formula & symmetry & theory & result \\
\hline
AuBaO6Se2 & C2/c, monoclinic & r²SCAN & Pugh's ratio B/G 2.94; longitudinal elastic wave velocity (v_l) 3.16 km s⁻¹; transverse acoustic velocity 1.53 km s⁻¹; average elastic wave velocity v_m 1.72 km s⁻¹; Debye temperature T_D 196 K; κ_L,min 0.51 W/(m·K) \\
AgPtTe4 & C2/m, monoclinic & r2SCAN+rVV10 & crystal density 8.78 g/cm^3 \\